Crystal & Symmetry & Case & Method & Remark & Result \\
\hline
glassy Ge28Si23Se49 (at.%) & - & - & r2SCAN+rVV10 & a learned potential made the glass & harmonic heat capacity at 500 K 0.367 kJ/(kg K); harmonic heat capacity at 600 K 0.371 kJ/(kg K) \\
orthorhombic Fr2CrAs2 & Ibam, No. 72 & - & DFT-HSE06 & - & computed band gap in one spin channel 2.46 eV \\
rhombohedral Mg16WAl12 & R3m, No. 160 & - & DFT-r2SCAN & - & W 5d partial density of states at the Fermi level per eV per W atom 1.73; Al 3p partial density of states at the Fermi level per eV per Al atom 0.31 \\
tetragonal Hf2NbGe2 & P4/mbm, No. 127 & - & DFT-r2SCAN & - & Ep,mid/Ep,max of the three principal plasma energies 1; flat-surface absorptance averaged over the solar spectrum 48 %; luminous transmittance in daylight (10 nm film) 29 %; −ε′/ε″ (633 nm) 0.00; reflectance at 633 nm 46 %; variation of reflectance R with polarisation at 633 nm 11 points \\
orthorhombic BaGa2O4 & Cmc2_1, No. 36 & free holes & HSE06 with spin–orbit coupling & The holes are so heavy that they may hop rather than move in bands, which the calculation assumes & Seebeck coefficient S at T = 900 K and doping concentration 1e+18 cm⁻³ 872 μV K⁻¹; Seebeck coefficient S at T = 900 K and doping concentration 1e+19 cm⁻³ 674 μV K⁻¹; Seebeck coefficient S at T = 900 K and doping concentration 1e+20 cm⁻³ 476 μV K⁻¹; Seebeck coefficient S at T = 900 K and doping concentration 1e+21 cm⁻³ 278 μV K⁻¹ \\
tetragonal YTaPb & P4/nmm, No. 129 & - & DFT-PBEsol & - & mean density of states in a window of roughly ±0.2 eV centred on EF 0.924 states/eV per atom; elastic tensor component C11 112.4 GPa; elastic tensor component C12 122.0 GPa; elastic tensor component C13 64.90 GPa; elastic tensor component C33 179.0 GPa; elastic tensor component C44 44.48 GPa \\
Ga1.875As0.125O3 & C2/m & random alloy & DFT-r2SCAN & - & cell volume per atom 10.7 A^3/atom \\
Ni2In-type CaH2 & P6_3/mmc, No. 194 & initial space group Cmcm & DFT (LDA) & - & computed E_gap 0.33 eV \\
La2MgPt3Ga4 & P-4m2 & - & DFT-r2SCAN & - & lanthanum 5d occupation number per atom 2.1; centre of gravity of the occupied La 5d states with respect to the Fermi energy -2.46 eV; lanthanum 4f occupation number per atom 0.2; centre of gravity of the occupied La 4f states with respect to the Fermi energy -1.85 eV; platinum 5d occupation number per atom 9.0; centre of gravity of the occupied Pt 5d states with respect to the Fermi energy -3.46 eV \\
monoclinic PNO2F6 & C2/m, No. 12 & 2 GPa & SevenNet-l3i5+D3(BJ) (machine-learned potential) & - & softest optical mode frequency at q = 0 (negative if unstable) 21.06 cm⁻¹ \\
spinel LiV2O4 & - & - & DFT-r2SCAN & - & Js 0.51 T; spin polarization of the density of states at the Fermi level 99 % \\
orthorhombic Ba2In5P5 & Pnma, No. 62 & vacant barium site, Wyckoff 4c, x = 0.04, y = 0.25, z = 0.63, in the chemical potential limit that most favors the defect & r2SCAN+rVV10 with HSE06 band edges & further charges may be stable & defect formation energy at mid-gap 0.68 eV \\